formula; space group; theory; result
tetragonal SrO2 (strontium peroxide); I4/mmm; DFT (r2SCAN); "electron Frohlich coupling 3.30; electron polaron binding 163 meV; electron polaron mass 1.3 m_e; hole Frohlich coupling 7.05; mean longitudinal polar phonon 47 meV"
monoclinic Ba2MgSi2O7 (barium magnesium disilicate); C2/c; DFT (r2SCAN); "electron Frohlich coupling 2.80; electron polaron binding 143 meV; electron polaron mass 0.82 m_e; hole Frohlich coupling 9.34; mean longitudinal polar phonon 49 meV"
rhombohedral DyLiSe2; R-3m; DFT (r2SCAN); "electron Frohlich coupling 1.61; electron polaron binding 53 meV; electron polaron mass 0.61 m_e; hole Frohlich coupling 2.30; hole polaron binding 76 meV"
rhombohedral RhBO3; R-3c; DFT (r2SCAN); "electron Frohlich coupling 0.464; electron polaron binding 46 meV; mean longitudinal polar phonon 99 meV"
rhombohedral IrY3O6; R-3; DFT (r2SCAN); "electron Frohlich coupling 4.28; electron polaron binding 274 meV; hole Frohlich coupling 5.40; hole polaron binding 353 meV; mean longitudinal polar phonon 60 meV"
orthorhombic SrGeOS2; P212121; DFT (r2SCAN); "electron Frohlich coupling 2.23; electron polaron binding 69 meV; electron polaron mass 0.67 m_e; hole Frohlich coupling 4.09; hole polaron binding 129 meV; mean longitudinal polar phonon 30 meV"
monoclinic MgP2O6 (magnesium metaphosphate); C2/c; DFT (r2SCAN); "electron Frohlich coupling 2.10; electron polaron binding 178 meV; electron polaron mass 0.77 m_e; hole Frohlich coupling 6.71; mean longitudinal polar phonon 82 meV"
monoclinic SnHfSi2O7; C2; DFT (r2SCAN); "electron Frohlich coupling 4.53; electron polaron binding 242 meV; hole Frohlich coupling 6.72; mean longitudinal polar phonon 50 meV"
tetragonal Ga2CuAsTe2; I-4m2; r2SCAN+rVV10 and r2SCAN; "electron Frohlich coupling 0.052; electron polaron binding 1.5 meV; electron polaron mass 0.052 m_e; hole Frohlich coupling 0.127; hole polaron binding 3.6 meV; hole polaron mass 0.31 m_e"
orthorhombic CdNaSb; Pnma; r2SCAN+rVV10 and r2SCAN; "electron Frohlich coupling 0.353; electron polaron binding 6.6 meV; hole Frohlich coupling 0.453; hole polaron binding 8.7 meV; mean longitudinal polar phonon 19 meV"
HfTi2Ni4Sb4; I-42m; DFT (r2SCAN); "electron Frohlich coupling 0.267; electron polaron binding 8.5 meV; mean longitudinal polar phonon 32 meV"
rhombohedral InSc3S6; R3; DFT (r2SCAN); "electron Frohlich coupling 1.53; electron polaron binding 68 meV; electron polaron mass 1.2 m_e; hole Frohlich coupling 1.27; hole polaron binding 57 meV; hole polaron mass 0.87 m_e"
α-LiAlO2; R-3m; DFT (r2SCAN); "electron Frohlich coupling 2.20; electron polaron binding 222 meV; electron polaron mass 0.82 m_e; hole Frohlich coupling 4.77; hole polaron binding 503 meV; mean longitudinal polar phonon 98 meV"
tetragonal SrC2; I4/mmm; DFT (r2SCAN); "electron Frohlich coupling 2.45; electron polaron binding 107 meV; electron polaron mass 0.82 m_e; hole Frohlich coupling 5.98; mean longitudinal polar phonon 42 meV"
monoclinic GaBiSrO5; C2/c; DFT (r2SCAN); "electron Frohlich coupling 2.04; electron polaron binding 85 meV; electron polaron mass 0.56 m_e; mean longitudinal polar phonon 41 meV"
YOF; Pnma; DFT (r2SCAN); "electron Frohlich coupling 2.59; electron polaron binding 168 meV; electron polaron mass 0.94 m_e; mean longitudinal polar phonon 63 meV"
H14SiC4N2F6; P-1; r2SCAN+rVV10 and r2SCAN; "electron Frohlich coupling 4.97; electron polaron binding 249 meV; mean longitudinal polar phonon 46 meV"
trigonal MgSbAsO6; P-31c; DFT (r2SCAN); "electron Frohlich coupling 1.50; electron polaron binding 117 meV; electron polaron mass 0.47 m_e; mean longitudinal polar phonon 77 meV"
triclinic Zn7Ba2F18; P-1; DFT (r2SCAN); "electron Frohlich coupling 3.96; electron polaron binding 178 meV; electron polaron mass 1.2 m_e; mean longitudinal polar phonon 43 meV"
triclinic Ti3Y4O12; P-1; DFT (r2SCAN); "electron Frohlich coupling 9.12; hole Frohlich coupling 5.76; mean longitudinal polar phonon 74 meV"
monoclinic HfCaGe2O7; C2; DFT (r2SCAN); "electron Frohlich coupling 2.81; electron polaron binding 147 meV; electron polaron mass 0.83 m_e; hole Frohlich coupling 6.82; mean longitudinal polar phonon 50 meV"
orthorhombic RbAsO2 (rubidium metaarsenite); Pbcm; DFT (r2SCAN); "electron Frohlich coupling 6.78; hole Frohlich coupling 7.29; mean longitudinal polar phonon 43 meV"
CuGaTeS; I212121; DFT (r2SCAN); "electron Frohlich coupling 0.152; electron polaron binding 5.0 meV; electron polaron mass 0.13 m_e; hole Frohlich coupling 0.277; hole polaron binding 9.0 meV; mean longitudinal polar phonon 33 meV"
orthorhombic NaP (sodium monophosphide); P212121; DFT (r2SCAN); "electron Frohlich coupling 1.36; electron polaron binding 28 meV; electron polaron mass 0.59 m_e; hole Frohlich coupling 1.52; hole polaron binding 31 meV; hole polaron mass 0.91 m_e"
benitoite-type TiBaGe3O9; -; DFT (r2SCAN); "electron Frohlich coupling 4.83; electron polaron binding 309 meV; hole Frohlich coupling 7.73; mean longitudinal polar phonon 59 meV"
rhombohedral CaZr(BO3)2 (calcium zirconium borate); R-3; DFT (r2SCAN); "electron Frohlich coupling 4.44; electron polaron binding 349 meV; electron polaron mass 6.5 m_e; hole Frohlich coupling 4.63; hole polaron binding 362 meV; hole polaron mass 8.5 m_e"